DFT results

r2SCAN with HSE06 band edges predicts that the Zr_Dy defect in rhombohedral RbDyO2 (space group R-3m) (remark: further charges may be stable) has a number of unpaired non-4f electrons (q = +1) of 0.00 and a number of unpaired non-4f electrons (q = 0) of 1. r2SCAN+rVV10 with HSE06 band edges predicts that Sm on Cu's site in sulvanite-type Cu3VTe4 (space group P-43m) has a number of unpaired non-4f electrons (q = +2) of 0.00, a number of unpaired non-4f electrons (q = +1) of 1, a number of unpaired non-4f electrons (q = 0) of 2 and a number of unpaired non-4f electrons (q = -1) of 3.